Within HSEsol, the Ni-Rh-Pd compound Ni7RhPd2 in C2 (remark: another spin order may be lower) is found to have a net moment of 7.97 μB/formula unit.
Heusler MnCo2Si was studied in DFT (LDA), where its net moment equals 4.98 μB/formula unit.
Within DFT (r2SCAN), the Ca-Ni-Hg compound CaNi2Hg in Pmma is found to have a net moment of 0.00 μB/formula unit.
Ba2FeTaO6 in P4/mmm was studied in DFT (PBEsol) (remark: not the ground state), where its net moment equals 3.97 μB/formula unit.
Within DFT (r2SCAN), NbAu in Cmme is found to have a net moment of 0.00 μB/formula unit.
Within r2SCAN+rVV10, the Sr-Ca-Zn compound SrCaZn3 in Cmcm is found to have a net moment of 0.00 μB/formula unit.
Within DFT (PBEsol), Mn2Co3Si (manganese cobalt silicide) in P-3m1 is found to have a net moment of 9.0 μB/formula unit.
Sr2Cu3O4Br2 in I4/mmm was studied in DFT (PBE), where its net moment equals 0.00 μB/formula unit.